DFT results

Crystal; Symmetry; Functional; Result
PbTaNbO6; Cm; DFT (PBEsol); conventional cell volume (18 atoms) 265.2 Å³
Sr2CrWO6; C2/m; r2SCAN+U; "conventional cell volume 242.8 Å³; number of atoms in the cell 20"
LiBiO3; R-3c; AM05; conventional cell volume (hexagonal axes, 30 atoms) 362.8 Å³
GeZrO4; Cmmm; rigid-ion Morse (force field); "conventional cell volume 132.7 Å³; number of formula units Z 2"
Ta2V3W; R-3m; DFT (r2SCAN); conventional cell volume (hexagonal axes, Z = 3) 278.8 Å³
Zr2RuCd; Fm-3m; DFT (r2SCAN); conventional cell volume (Z = 4) 309.6 Å³
Ba2Al2O5; Immm; DFT (PBEsol); conventional cell volume (18 atoms) 397.9 Å³
Nb2Te6I; P21/c; r2SCAN+rVV10; "conventional cell volume 1124 Å³; number of formula units Z 4"
SrAl2C2; P-3m1; DFT (PBEsol); "conventional cell volume (5 atoms) 69.89 Å³; volume per atom 13.98 Å³"
sillenite Bi25FeO40; P23; r2SCAN+U; "conventional cell volume 1078 Å³; number of atoms in the cell 66"
CoRuCuAl2; P4mm; DFT (PBEsol); "conventional cell volume (Z = 2) 122.1 Å³; volume per atom 12.21 Å³"
SrZnO2; R-3m; LDA+U; conventional cell volume (hexagonal axes, 12 atoms) 209.6 Å³
ZrTi2Co; Cmcm; DFT (r2SCAN); conventional cell volume (Z = 4) 268.2 Å³
ScIn3C3; P6_3/mmc; SG4; "conventional cell volume 211.6 Å³; number of atoms in the cell 14"
CuAl2S3I; Cm; DFT (PBEsol); conventional cell volume (14 atoms) 304.4 Å³
Mg2ZnO3; P-3m1; SevenNet-l3i5 (machine-learned potential); "conventional cell volume 58.91 Å³; number of formula units Z 1"
brucite Mg(OH)2; P-3m1; DFT (PBEsol); "conventional cell volume 39.40 Å³; number of atoms in the cell 5"
TiNbCN; P4/mmm; DFT (LDA); conventional cell volume (4 atoms) 40.16 Å³
Ba4Al2Hf2O11; P63/mmc; DFT (r2SCAN); conventional cell volume (Z = 4) 1094 Å³
W4MoGe3; I4/mcm; hybrid DFT (HSE06); "conventional cell volume 478.0 Å³; number of formula units Z 4"
KGaBiH; P3m1; r2SCAN+rVV10; "conventional cell volume 101.0 Å³; number of formula units Z 1; volume per atom 25.24 Å³"
ordered TiW0.5Mo0.5Co4; P3m1; EAM (force field); "conventional cell volume 155.7 Å³; number of atoms in the cell 12"
CaRhAs; P2_13; DFT (r2SCAN); "conventional cell volume (Z = 4) 257.6 Å³; volume per atom 21.47 Å³"
In5C3As; P6_3mc; SOGGA11; "conventional cell volume 351.1 Å³; number of atoms in the cell 18"
AgInAsCl; I2_12_12_1; DFT (PBE); conventional cell volume (16 atoms) 476.8 Å³
Pb3Hg5Te8; P3m1; PET-OMAD-S (machine-learned potential); conventional cell volume (Z = 1) 615.6 Å³
RbTlO2; R-3m; hybrid DFT (HSE06); conventional cell volume (hexagonal axes, Z = 3) 199.9 Å³
Al2In2PAs3; Amm2; DFT (LDA); "conventional cell volume 386.1 Å³; number of formula units Z 2; volume per atom 24.13 Å³"
BiRh2Te2; P6_3/mmc; DFT (r2SCAN); "conventional cell volume 235.6 Å³; number of formula units Z 2; volume per atom 23.56 Å³"
CaAl2O4; Fd-3m; DFT (r2SCAN); "conventional cell volume 602.6 Å³; number of formula units Z 8"
Si2CSn; I-42d; DFT (LDA); "conventional cell volume 259.5 Å³; number of atoms in the cell 16"
Ra2Pt; P-3m1; DFT (r2SCAN); "conventional cell volume 148.6 Å³; number of atoms in the cell 3"